{"compound": "monoclinic ZnCu2Ca2", "space_group": "C2/c", "method": "r²SCAN", "bulk modulus B0 [GPa]": 52}
{"compound": "rhombohedral Al4Co3", "space_group": "R-3m", "method": "r²SCAN", "average volume per atom [Å³/atom]": 12.3}